Q: What does r2SCAN+rVV10 shifted to the HSE06 gap give for C8H8Cu2Mo4N4O13 in P-1?
A: The long-wavelength index of refraction is 2.16, the high-frequency dielectric constant is 4.66, the index of refraction n for 589 nm light is 2.37, the long-wavelength Δn is 0.295, the optical anisotropy Δn (589 nm) is 0.477 and the direct absorption onset at α = 1 μm⁻¹ is 1.99 eV.

Task: estimate the r2SCAN shifted to the HSE06 gap result for ZnSrF4 in P2_1/c.
Answer: long-wavelength index of refraction 1.48, high-frequency dielectric constant 2.20, index of refraction n for 589 nm light 1.49, long-wavelength Δn 0.015, optical anisotropy Δn (589 nm) 0.016 and Abbe number 96
As measured, ZnSrF4 (I41/a) has a refractive index of 1.455 (at 589 nm, mean index of uniaxial crystal).

Q: What does r2SCAN+rVV10 shifted to the HSE06 gap give for Tl2SiSe3 in P-1?
A: The long-wavelength index of refraction is 2.77, the high-frequency dielectric constant is 7.70, the index of refraction n for 589 nm light is 3.14, the long-wavelength Δn is 0.230, the optical anisotropy Δn (589 nm) is 0.361 and the direct absorption onset at α = 1 μm⁻¹ is 2.40 eV.

Task: estimate the r2SCAN shifted to the HSE06 gap result for RaReH9 in P63/mmc.
Answer: long-wavelength index of refraction 1.89, high-frequency dielectric constant 3.58, index of refraction n for 589 nm light 1.93, long-wavelength Δn 0.041, optical anisotropy Δn (589 nm) 0.046 and Abbe number 36

Q: What does r2SCAN+U shifted to the HSE06 gap give for FeDyGe2O7 in C2/m?
A: The long-wavelength index of refraction is 1.88, the high-frequency dielectric constant is 3.55, the index of refraction n for 589 nm light is 1.92, the long-wavelength Δn is 0.050, the optical anisotropy Δn (589 nm) is 0.056 and the Abbe number is 31.

Q: What does r2SCAN+rVV10 shifted to the HSE06 gap give for NiC6N2H4Br2 in Pmc2_1?
A: The long-wavelength index of refraction is 1.91, the high-frequency dielectric constant is 3.66, the index of refraction n for 589 nm light is 1.99, the long-wavelength Δn is 0.273, the optical anisotropy Δn (589 nm) is 0.310 and the Abbe number is 14.

Task: estimate the r2SCAN shifted to the HSE06 gap result for RePO5 in C2/c.
Answer: long-wavelength index of refraction 2.98, high-frequency dielectric constant 8.88, index of refraction n for 589 nm light 3.43, long-wavelength Δn 0.873, optical anisotropy Δn (589 nm) 2.022 and direct absorption onset at α = 1 μm⁻¹ 1.14 eV

Task: estimate the r2SCAN shifted to the HSE06 gap + SOC result for BiGaNi2Ti2 in I-42d.
Answer: long-wavelength index of refraction 4.79, high-frequency dielectric constant 22.9, index of refraction n for 589 nm light 4.61, long-wavelength Δn 0.012, optical anisotropy Δn (589 nm) 0.445 and direct absorption onset at α = 1 μm⁻¹ 1.03 eV

Q: What does r2SCAN+U+rVV10 shifted to the HSE06 gap give for Mn2Na2Cl7 in C2/m?
A: The long-wavelength index of refraction is 2.22, the high-frequency dielectric constant is 4.93, the index of refraction n for 589 nm light is 1.17, the long-wavelength Δn is 1.199, the optical anisotropy Δn (589 nm) is 1.400 and the direct absorption onset at α = 1 μm⁻¹ is 1.22 eV.

Q: What does r2SCAN shifted to the HSE06 gap give for Sr2CaCu2O4Cl2 in I4/mmm?
A: The long-wavelength index of refraction is 2.12, the high-frequency dielectric constant is 4.49, the index of refraction n for 589 nm light is 2.26, the long-wavelength Δn is 0.403, the optical anisotropy Δn (589 nm) is 0.568 and the direct absorption onset at α = 1 μm⁻¹ is 3.47 eV.

Task: estimate the r2SCAN+rVV10 shifted to the HSE06 gap result for Cs2PuI2Cl4 in C2/m.
Answer: long-wavelength index of refraction 1.89, high-frequency dielectric constant 3.59, index of refraction n for 589 nm light 2.04, long-wavelength Δn 0.140, optical anisotropy Δn (589 nm) 0.239 and direct absorption onset at α = 1 μm⁻¹ 2.04 eV

Q: What does r2SCAN shifted to the HSE06 gap give for AgLi2GeF8 in Cmmm?
A: The long-wavelength index of refraction is 1.58, the high-frequency dielectric constant is 2.51, the index of refraction n for 589 nm light is 1.66, the long-wavelength Δn is 0.317, the optical anisotropy Δn (589 nm) is 0.483 and the direct absorption onset at α = 1 μm⁻¹ is 3.08 eV.

Task: estimate the r2SCAN shifted to the HSE06 gap result for AlAuS2 in Cc.
Answer: long-wavelength index of refraction 2.47, high-frequency dielectric constant 6.12, index of refraction n for 589 nm light 2.63, long-wavelength Δn 0.103, optical anisotropy Δn (589 nm) 0.102 and direct absorption onset at α = 1 μm⁻¹ 3.00 eV

Q: What does r2SCAN shifted to the HSE06 gap give for Nb2O(PO4)2 in Cmce?
A: The long-wavelength index of refraction is 2.42, the high-frequency dielectric constant is 5.84, the index of refraction n for 589 nm light is 4.29, the long-wavelength Δn is 1.175, the optical anisotropy Δn (589 nm) is 4.055 and the direct absorption onset at α = 1 μm⁻¹ is 1.84 eV.

Q: What does r2SCAN+U shifted to the HSE06 gap give for NbFeSr2O6 in P4/mmm?
A: The long-wavelength index of refraction is 2.16, the high-frequency dielectric constant is 4.68, the index of refraction n for 589 nm light is 2.25, the long-wavelength Δn is 0.004, the optical anisotropy Δn (589 nm) is 0.007 and the Abbe number is 19.

Task: estimate the r2SCAN shifted to the HSE06 gap result for BaTiP2S8 in P-3.
Answer: long-wavelength index of refraction 2.91, high-frequency dielectric constant 8.46, index of refraction n for 589 nm light 3.86, long-wavelength Δn 0.038, optical anisotropy Δn (589 nm) 0.836 and direct absorption onset at α = 1 μm⁻¹ 1.69 eV

Q: What does r2SCAN+U shifted to the HSE06 gap give for VEuSrO2Br2 in I4mm?
A: The long-wavelength index of refraction is 2.02, the high-frequency dielectric constant is 4.07, the index of refraction n for 589 nm light is 2.10, the long-wavelength Δn is 0.001, the optical anisotropy Δn (589 nm) is 0.013 and the direct absorption onset at α = 1 μm⁻¹ is 2.59 eV.

Q: What does r2SCAN+rVV10 shifted to the HSE06 gap give for RbK2AlSb2 in Ibam?
A: The long-wavelength index of refraction is 2.62, the high-frequency dielectric constant is 6.87, the index of refraction n for 589 nm light is 3.20, the long-wavelength Δn is 0.153, the optical anisotropy Δn (589 nm) is 0.275 and the direct absorption onset at α = 1 μm⁻¹ is 1.63 eV.

Q: What does r2SCAN+U+rVV10 shifted to the HSE06 gap give for WK2Br4Cl2 in C2/m?
A: The long-wavelength index of refraction is 2.01, the high-frequency dielectric constant is 4.03, the index of refraction n for 589 nm light is 2.19, the long-wavelength Δn is 0.035, the optical anisotropy Δn (589 nm) is 0.110 and the direct absorption onset at α = 1 μm⁻¹ is 1.50 eV.

Q: What does r2SCAN shifted to the HSE06 gap give for Ga2Na4S5 in P2_1/c?
A: The long-wavelength index of refraction is 2.05, the high-frequency dielectric constant is 4.21, the index of refraction n for 589 nm light is 2.13, the long-wavelength Δn is 0.063, the optical anisotropy Δn (589 nm) is 0.073 and the Abbe number is 19.

Task: estimate the r2SCAN shifted to the HSE06 gap + SOC result for KIrBeH6 in P312.
Answer: long-wavelength index of refraction 1.94, high-frequency dielectric constant 3.77, index of refraction n for 589 nm light 1.99, long-wavelength Δn 0.169, optical anisotropy Δn (589 nm) 0.194 and Abbe number 27

Q: What does r2SCAN shifted to the HSE06 gap give for BaH2O in P4/nmm?
A: The long-wavelength index of refraction is 1.85, the high-frequency dielectric constant is 3.43, the index of refraction n for 589 nm light is 1.90, the long-wavelength Δn is 0.022, the optical anisotropy Δn (589 nm) is 0.024 and the Abbe number is 27.

Task: estimate the r2SCAN+U shifted to the HSE06 gap result for SrFe3C4O12 in R3.
Answer: long-wavelength index of refraction 1.75, high-frequency dielectric constant 3.06, index of refraction n for 589 nm light 1.77, long-wavelength Δn 0.198, optical anisotropy Δn (589 nm) 0.213 and Abbe number 42

Task: estimate the r2SCAN+rVV10 shifted to the HSE06 gap result for K2NpS4 in I4/mmm.
Answer: long-wavelength index of refraction 2.75, high-frequency dielectric constant 7.56, index of refraction n for 589 nm light 2.06, long-wavelength Δn 0.266, optical anisotropy Δn (589 nm) 0.913 and direct absorption onset at α = 1 μm⁻¹ 1.31 eV

Q: What does r2SCAN+rVV10 shifted to the HSE06 gap give for C9H16B10N2 in P-1?
A: The long-wavelength index of refraction is 1.82, the high-frequency dielectric constant is 3.31, the index of refraction n for 589 nm light is 1.86, the long-wavelength Δn is 0.252, the optical anisotropy Δn (589 nm) is 0.287 and the Abbe number is 29.

Q: What does r2SCAN shifted to the HSE06 gap give for Hg3AsS4Cl in P6_3mc?
A: The long-wavelength index of refraction is 2.54, the high-frequency dielectric constant is 6.43, the index of refraction n for 589 nm light is 2.76, the long-wavelength Δn is 0.340, the optical anisotropy Δn (589 nm) is 0.446 and the direct absorption onset at α = 1 μm⁻¹ is 2.75 eV.

Q: What does r2SCAN+U shifted to the HSE06 gap give for CrCaP2O7 in P-1?
A: The long-wavelength index of refraction is 1.65, the high-frequency dielectric constant is 2.73, the index of refraction n for 589 nm light is 1.67, the long-wavelength Δn is 0.030, the optical anisotropy Δn (589 nm) is 0.031 and the Abbe number is 67.

Q: What does r2SCAN+rVV10 shifted to the HSE06 gap give for C2HN3PbS in Pbca?
A: The long-wavelength index of refraction is 2.15, the high-frequency dielectric constant is 4.64, the index of refraction n for 589 nm light is 2.26, the long-wavelength Δn is 0.150, the optical anisotropy Δn (589 nm) is 0.173 and the Abbe number is 14.

Task: estimate the r2SCAN+U shifted to the HSE06 gap result for Co2YNaF8 in Cmmm.
Answer: long-wavelength index of refraction 1.47, high-frequency dielectric constant 2.17, index of refraction n for 589 nm light 1.48, long-wavelength Δn 0.032, optical anisotropy Δn (589 nm) 0.034 and Abbe number 77

Q: What does r2SCAN+U shifted to the HSE06 gap give for CoNiF4 in Cmmm?
A: The long-wavelength index of refraction is 1.55, the high-frequency dielectric constant is 2.41, the index of refraction n for 589 nm light is 1.56, the long-wavelength Δn is 0.023, the optical anisotropy Δn (589 nm) is 0.023 and the Abbe number is 64.

Q: What does r2SCAN+rVV10 shifted to the HSE06 gap give for C3H16F7N in P63?
A: The long-wavelength index of refraction is 1.38, the high-frequency dielectric constant is 1.91, the index of refraction n for 589 nm light is 1.39, the long-wavelength Δn is 0.036, the optical anisotropy Δn (589 nm) is 0.036 and the Abbe number is 100.

Q: What does r2SCAN+U shifted to the HSE06 gap give for CrP2O6 in C2/c?
A: The long-wavelength index of refraction is 1.64, the high-frequency dielectric constant is 2.69, the index of refraction n for 589 nm light is 1.66, the long-wavelength Δn is 0.051, the optical anisotropy Δn (589 nm) is 0.057 and the Abbe number is 53.